Computed values

With r²SCAN+rVV10, we obtain for non-crystalline Se$_{0.5}$Te$_{0.34}$Ge$_{0.16}$ (remark: a learned potential made the glass; this method failed its lab check; its conductivities tend to be low) an Allen–Feldman thermal conductivity κ$_{AF}$ at T = 100 K of 0.121 W/(m·K), an Allen–Feldman thermal conductivity κ$_{AF}$ at T = 150 K of 0.125 W/(m·K), an Allen–Feldman thermal conductivity κ$_{AF}$ at T = 200 K of 0.127 W/(m·K), an Allen–Feldman thermal conductivity κ$_{AF}$ at T = 250 K of 0.128 W/(m·K), an Allen–Feldman thermal conductivity κ$_{AF}$ at T = 400 K of 0.129 W/(m·K) and an Allen–Feldman thermal conductivity κ$_{AF}$ at T = 500 K of 0.130 W/(m·K).